Simulation summary

We ran r2SCAN+rVV10 on a film of Si(110) on Y<sub>3</sub>TaO<sub>7</sub>(100), lattice match 3 and found that its interfacial work of separation is 1.61 J/m², its shortest interfacial contact distance is 1.67 angstrom and its dipole-induced potential shift at the interface is 2.61 eV.
When a film of Zr<sub>2</sub>Si(001) on cubic GeTe(100) is calculated with r2SCAN+rVV10 (remark: this method failed a lab check: work of separation), the interfacial work of separation is 2.75 J/m².
When a film of NiSb<sub>2</sub>(010) on CeO<sub>2</sub>(110) is calculated with r2SCAN+rVV10 (remark: this method failed a lab check: work of separation), the interfacial work of separation is 1.24 J/m².
When Cd(0001)/LaB<sub>6</sub>(111) (calcium hexaboride type) is calculated with r2SCAN+rVV10, the interfacial work of separation is 1.02 J/m², the effective work of adhesion min(W<sub>sep</sub>, 2γ_metal) is 0.92 J/m², the equilibrium contact angle is 0 degrees and the interfacial distance is 2.65 angstrom.
When Im-3m Nb(110) on Cmc21 SrBi2Ta2O9(110) is calculated with r2SCAN+rVV10 (remark: this method failed a lab check: work of separation), the interfacial work of separation is 3.32 J/m².
When a film of SiC(110) [F-43m] on YNiBi(110) is calculated with r2SCAN+rVV10, the interfacial work of separation is 2.52 J/m², the shortest interfacial contact distance is 2.00 angstrom and the dipole-induced potential shift at the interface is 1.28 eV.
When a film of Al(111) on Cs<sub>2</sub>TeBr<sub>6</sub>(111) is calculated with r2SCAN+rVV10 (remark: this method failed a lab check: work of separation), the interfacial work of separation is 0.46 J/m².
We ran r2SCAN+rVV10 on R-3m PdCoO2(01-15) on I222 Ag2BaSnSe4(010) (remark: this method failed a lab check: work of separation) and found that its interfacial work of separation is 1.22 J/m².
When a film of Pd<sub>5</sub>B<sub>2</sub>(11-1) on MgAu(100) is calculated with r2SCAN+rVV10, the interfacial work of separation is 2.74 J/m², the shortest interfacial contact distance is 2.43 angstrom and the work function difference (film minus the substrate) is 1.42 eV.
When a film of YB<sub>2</sub>(10-11) on monoclinic MoO<sub>2</sub>(010) is calculated with r2SCAN+rVV10, the interfacial work of separation is 2.38 J/m², the shortest interfacial contact distance is 1.44 angstrom and the work function difference (film minus the substrate) is -2.78 eV.
We ran r2SCAN+rVV10 on a film of XeF<sub>3</sub>(010) on hexagonal CdS(10-10) and found that its interfacial work of separation is 0.24 J/m², its shortest interfacial contact distance is 2.41 angstrom and its dipole-induced potential shift at the interface is -0.39 eV.
When Fm-3m CaO(100) on Fm-3m HoN(100) is calculated with r2SCAN+rVV10, the interfacial work of separation is 2.27 J/m², the shortest interfacial contact distance is 2.39 angstrom and the dipole-induced potential shift at the interface is -1.34 eV.